With r²SCAN, we obtain for Ni2In-type SrF₂ a conventional cell volume of 84.02 Å³, a number of formula units Z of 2 and a volume per atom of 14.00 Å³.
With r²SCAN, we obtain for TiVMoB₆ (#183) a conventional cell volume of 74.79 Å³, a number of formula units Z of 1 and a volume per atom of 8.310 Å³.